Simulation summary

DFT-r2SCAN gives Ac₂(CN₂)S₂ in C2/m an electron effective mass at 7° from the normal to the bc plane of 0.90 m_e, an electron mass parallel to the b-axis of 1.1 m_e and an effective mass mn* for electrons 7° away from the c axis of 2.5 m_e.
r2SCAN with spin–orbit coupling gives the rubidium magnesium chloride Rb₂MgCl₄ in I4/mmm a SOC-induced valence-band spin splitting of 0.00 meV, a spin-splitting parameter α of the valence band of 0.00 eV Å, a conduction band spin-splitting energy of 0.00 meV and a coefficient α of the linear-in-k spin splitting in the conduction band of 0.00 eV Å.